DFT results

crystal	space group	functional	remark	result
MnCoNiTl	F-43m	LDA+SOC	another spin order may be lower	magnetic moment per formula unit 4.90 μB
tetragonal IrLuPt2Si	P4mm	DFT-PBEsol	-	magnetic moment 0.00 μB/formula unit
tetragonal CrMoO6Sr2	P4/mmm	DFT (LDA)	not the ground state	net moment per formula unit 1.88 μB
orthorhombic MgNiO2	Pmmm	DD-RSH-CAM	-	total magnetic moment 0.00 μB per formula unit
BeF2	P-4m2	DFT-PBE	-	magnetic moment per formula unit 0.00 μB
tetragonal SnTe3	P4/mmm	r2SCAN+rVV10	-	net magnetic moment 0.00 μB per formula unit
Li5InS4	P21/m	r2SCAN+rVV10	-	net moment 0.00 μB per formula unit
tetragonal HgTe4Y5	I4/m	r2SCAN+rVV10	-	total magnetic moment 0.00 μB/formula unit